DFT results

When rhombohedral FrDy2AlO5 [R-3c] is calculated with DFT (r2SCAN), the volume of the conventional unit cell (hexagonal axes) is 1647 Å³, the number of formula units Z is 12 and the volume per atom is 15.25 Å³.
We ran rVV10 on rhombohedral Zr2Rh4AlAs [R-3m] and found that its volume of the conventional unit cell (hexagonal axes) is 396.5 Å³ and its number of atoms in the cell is 24.
When trigonal CsLiCdS2 [P3m1] is calculated with PET-MAD-S 1.6 (machine-learned potential), the volume of the conventional unit cell is 130.7 Å³, the number of atoms in the cell is 5 and the volume per atom is 26.14 Å³.
When Gd3AlO [Pm-3m] is calculated with r2SCAN+rVV10, the volume of the conventional unit cell is 108.0 Å³ and the number of atoms in the cell is 5.
When BaHI [P-6m2] is calculated with r2SCAN+rVV10, the volume of the conventional unit cell (Z = 1) is 87.81 Å³.
When orthorhombic YZn3Co2 [Cmmm] is calculated with hybrid DFT (HSE06), the volume of the conventional unit cell is 193.6 Å³ and the number of formula units Z is 2.
When orthorhombic MnGaBO4 [Ccc2] is calculated with PBE+U, the volume of the conventional unit cell is 712.3 Å³ and the number of atoms in the cell is 56.
We ran DFT (r2SCAN) on Y3Mg2N4Cl [R-3m] and found that its volume of the conventional unit cell (hexagonal axes) is 436.2 Å³ and its number of atoms in the cell is 30.
When cubic Cs2NaInH6 [Fm-3m] is calculated with DFT (r2SCAN), the volume of the conventional unit cell is 694.4 Å³ and the number of atoms in the cell is 40.
When monoclinic Sr2Ca2MnFe3O12 [Pm] is calculated with r2SCAN+U, the volume of the conventional unit cell is 440.8 Å³ and the number of atoms in the cell is 40.
When hexagonal Ta2NbCN2 [P-6m2] is calculated with WC, the volume of the conventional unit cell (Z = 1) is 65.21 Å³.
We ran MACE-MPA-0 (machine-learned potential) on rhombohedral MgZn4O5 [R3m] and found that its volume of the conventional unit cell (hexagonal axes) is 371.5 Å³ and its number of atoms in the cell is 30.
When hexagonal YIr3B2 [P6/mmm] is calculated with DFT-PBEsol, the volume of the conventional unit cell is 79.12 Å³ and the number of formula units Z is 1.
When tetragonal NbCo2Al [P4/mmm] is calculated with SevenNet-l3i5 (machine-learned potential), the volume of the conventional unit cell (Z = 1) is 52.07 Å³ and the volume per atom is 13.02 Å³.
When orthorhombic Ta5Nb3Au2 [Amm2] is calculated with DFT (r2SCAN), the volume of the conventional unit cell is 356.2 Å³, the number of formula units Z is 2 and the volume per atom is 17.81 Å³.
We ran DFT (r2SCAN) on TiCoIrSi [F-43m] and found that its volume of the conventional unit cell (Z = 4) is 209.0 Å³.
When trigonal Sc2InN3 [P-3m1] is calculated with MACE-MPA-0 (machine-learned potential), the volume of the conventional unit cell (Z = 1) is 72.02 Å³.
We ran r2SCAN+D3(BJ) on triclinic ZrSe2Cl2 [P-1] and found that its volume of the conventional unit cell (Z = 2) is 255.1 Å³.
We ran DFT-PBEsol on Ti3C2Ge MAX phase and found that its volume of the conventional unit cell (Z = 2) is 144.1 Å³.
When gillespite I (BaFeSi4O10) is calculated with r2SCAN+U, the volume of the conventional unit cell (Z = 4) is 922.9 Å³ and the volume per atom is 14.42 Å³.
We ran DFT (r2SCAN) on Fe4Co3As [Im-3m] and found that its volume of the conventional unit cell is 188.0 Å³ and its number of formula units Z is 2.
When orthorhombic Hf2Zr3Ge5 [Cmcm] is calculated with DFT (r2SCAN), the volume of the conventional unit cell is 740.4 Å³, the number of atoms in the cell is 40 and the volume per atom is 18.51 Å³.
When hexagonal Fe2CoPt [P-6m2] is calculated with DFT (r2SCAN), the volume of the conventional unit cell (Z = 1) is 51.84 Å³.
When tetragonal Ni2FeTl [P4/nmm] is calculated with DFT (r2SCAN), the volume of the conventional unit cell is 125.2 Å³ and the number of formula units Z is 2.
We ran r2SCAN+U on monoclinic GdMo5O8 [P21/c] and found that its volume of the conventional unit cell is 710.6 Å³ and its number of atoms in the cell is 56.
We ran DFT (r2SCAN) on tetragonal BeCdSi2As4 [I-4] and found that its volume of the conventional unit cell is 341.8 Å³ and its number of atoms in the cell is 16.
When tetragonal Ba2ZrSnO6 [P4/mmm] is calculated with PET-OMat-S+D3(BJ) (machine-learned potential), the volume of the conventional unit cell (10 atoms) is 146.8 Å³ and the volume per atom is 14.68 Å³.
When tetragonal PbCl6 [P4/mmm] is calculated with r2SCAN+rVV10, the volume of the conventional unit cell is 204.0 Å³ and the number of formula units Z is 1.
When monoclinic W2S3Se [Cm] is calculated with GFN1-xTB (tight binding), the volume of the conventional unit cell is 207.1 Å³, the number of atoms in the cell is 12 and the volume per atom is 17.26 Å³.
When orthorhombic PrZn3WN5 [Pna21] is calculated with DFT (r2SCAN), the volume of the conventional unit cell is 567.6 Å³ and the number of atoms in the cell is 40.
We ran DFT (r2SCAN) on Ta2O5 [Pmmn] and found that its volume of the conventional unit cell (14 atoms) is 193.3 Å³.
We ran PET-OMAD-S (machine-learned potential) on NaSi2N3 [Cmc21] and found that its volume of the conventional unit cell is 255.2 Å³ and its number of atoms in the cell is 24.